First-principles data

crystal & space group & method & result \\
\hline
LaBS$_{3}$ & Pna2$_{1}$ & r²SCAN & rms displacement along one axis at 298 K (La) 0.096 Å; rms displacement along one axis at 298 K (B) 0.102 Å; rms displacement along one axis at 298 K (S) 0.106 Å \\
Li$_{2}$GaAlSe$_{4}$ & I$\bar{4}$ & r²SCAN & rms displacement along one axis at 298 K (Li) 0.150 Å; rms displacement along one axis at 298 K (Ga) 0.108 Å; rms displacement along one axis at 298 K (Al) 0.106 Å; rms displacement along one axis at 298 K (Se) 0.111 Å \\
BiInTa$_{2}$O$_{8}$ & P$\bar{1}$ & r²SCAN & rms displacement along one axis at 298 K (Bi) 0.083 Å; rms displacement along one axis at 298 K (In) 0.068 Å; rms displacement along one axis at 298 K (Ta) 0.059 Å; rms displacement along one axis at 298 K (O) 0.082 Å \\
AgGaAl$_{4}$S$_{8}$ & P$\bar{4}$2m & r²SCAN & rms displacement along one axis at 298 K (Ag) 0.157 Å; rms displacement along one axis at 298 K (Ga) 0.096 Å; rms displacement along one axis at 298 K (Al) 0.096 Å; rms displacement along one axis at 298 K (S) 0.100 Å \\
GeSb$_{4}$Te$_{6}$S & P$\bar{3}$m1 & r2SCAN+rVV10 & rms displacement along one axis at 298 K (Ge) 0.132 Å; rms displacement along one axis at 298 K (Sb) 0.127 Å; rms displacement along one axis at 298 K (Te) 0.106 Å; rms displacement along one axis at 298 K (S) 0.141 Å \\
Ni3Sn-type lanthanum trialuminide & P6$_{3}$/mmc & r²SCAN & rms displacement along one axis at 298 K (La) 0.076 Å; rms displacement along one axis at 298 K (Al) 0.090 Å \\
niobium indium carbide MAX phase & - & r²SCAN & rms displacement along one axis at 298 K (Nb) 0.055 Å; rms displacement along one axis at 298 K (In) 0.077 Å; rms displacement along one axis at 298 K (C) 0.065 Å \\
K$_{3}$Ta$_{3}$O$_{6}$(BO$_{3}$)$_{2}$ & P$\bar{6}$2m & r²SCAN & rms displacement along one axis at 298 K (K) 0.119 Å; rms displacement along one axis at 298 K (Ta) 0.058 Å; rms displacement along one axis at 298 K (B) 0.074 Å; rms displacement along one axis at 298 K (O) 0.106 Å \\